First-principles data

formula & space group & case & method & remark & result \\
\hline
BaAg$_2$GeSe$_4$ & I222 & Sn-for-Ge substitution (Sn$_{Ge}$), 1 in 4 & DFT-PBEsol & - & calculated energy separation between the highest filled and lowest empty states 0.077 eV \\
Cu$_4$InSb & F-43m & neutral antisite In on the Cu sublattice (In$_{Cu}$), 24-atom cell & DFT-HSE06 & - & calculated energy separation between the highest filled and lowest empty states 0.000 eV \\
In$_4$As$_3$Sb & Pmm2 & neutral F in an interstitial position (F$_{i}$), 32-atom cell & MS-B86bl & - & calculated energy separation between the highest filled and lowest empty states 0.000 eV \\
W$_2$Se$_3$Te & - & S-for-Se substitution (S$_{Se}$) (site 1 of 3) in a sheet, 16.7% S & LDA (VWN) & - & calculated energy separation between the highest filled and lowest empty states 0.032 eV \\
MnCd$_7$As$_{16}$ & C2 & middle pair & DFT-PBEsol & - & calculated energy separation between the highest filled and lowest empty states 0.043 eV \\
wolframite-type NiMoO4 & P2/c & Sb substituting for Mo, 1 in 4 & HISS & not the ground state & calculated energy separation between the highest filled and lowest empty states 1.911 eV; net spin magnetisation per cell 7 Bohr magnetons; maximum local spin moment 1.763 Bohr magnetons \\
SbTe & P-3m1 & P-for-Sb substitution (P$_{Sb}$) (site 2 of 3), 1 in 24 & DFT-HSE06 & - & calculated energy separation between the highest filled and lowest empty states 0.112 eV \\
Hg$_4$Zn$_2$Se$_3$Te$_3$ & Pm & - & DFT-HSE06 & - & calculated energy separation between the highest filled and lowest empty states 0.054 eV \\
chalcopyrite CuBSe$_2$ & - & Pd-for-Cu substitution (Pd$_{Cu}$), 6.25% Pd & DFT-HSE06 & - & calculated energy separation between the highest filled and lowest empty states 1.160 eV; net spin magnetisation per cell 1 Bohr magnetons; maximum local spin moment 0.526 Bohr magnetons \\
CuCNS & P6$_3$mc & Ca-for-Cu substitution (Ca$_{Cu}$), 1 in 8 & DD-RSH-CAM & - & calculated energy separation between the highest filled and lowest empty states 0.000 eV \\
Zn$_3$Ga$_2$Si$_3$N$_8$ & Cmm2 & neutral antisite Zn on the Ga sublattice (Zn$_{Ga}$) (next to 2 N), 32-atom cell & B1WC & - & calculated energy separation between the highest filled and lowest empty states 0.000 eV \\
RbNa$_2$Bi & Pmmn & As-for-Bi substitution (As$_{Bi}$), 12.5% As & DFT (LDA) & - & calculated energy separation between the highest filled and lowest empty states 0.000 eV \\
Si$_6$CGe$_5$ & P1 & neutral missing Ge atom (v$_{Ge}$) (site 3 of 3), 36-atom cell & optB88-vdW & - & calculated energy separation between the highest filled and lowest empty states 0.000 eV \\
2H-tungsten(IV) sulfide & P6$_3$/mmc & Ba-for-W substitution (Ba$_{W}$), 1 in 8 & DFT-PBEsol & doubtful: the moment doesn't fit the electron count, so bands are partly filled on this k-mesh & calculated energy separation between the highest filled and lowest empty states 0.000 eV \\
Sn$_3$Si$_{13}$ & Cm & neutral missing Sn atom (v$_{Sn}$) (site 1 of 3), 32-atom cell & MGGAC & - & calculated energy separation between the highest filled and lowest empty states 0.000 eV \\
Zn2Ti3O8 & C2/m & neutral Li interstitial, 26-atom cell & B3PW91 & - & calculated energy separation between the highest filled and lowest empty states 0.000 eV \\